DFT results

crystal, space group, method, result
tetragonal ErOs2Si2, I4/mmm, r2SCAN, mean Bader basin volume V_Bader of Er 14.9 Å³; mean Bader basin volume V_Bader of Os 21.7 Å³; mean Bader basin volume V_Bader of Si 12.0 Å³
trigonal F6KScSn, P3, r2SCAN, mean Bader basin volume V_Bader of K 19.4 Å³; mean Bader basin volume V_Bader of Sc 8.3 Å³; mean Bader basin volume V_Bader of Sn 21.6 Å³; mean Bader basin volume V_Bader of F 15.7 Å³
cubic PdScZn4, F-43m, r2SCAN, mean Bader basin volume V_Bader of Sc 11.3 Å³; mean Bader basin volume V_Bader of Pd 20.6 Å³; mean Bader basin volume V_Bader of Zn 14.5 Å³
monoclinic HfMgPd3, Cm, r2SCAN, mean Bader basin volume V_Bader of Mg 5.5 Å³; mean Bader basin volume V_Bader of Hf 13.9 Å³; mean Bader basin volume V_Bader of Pd 20.9 Å³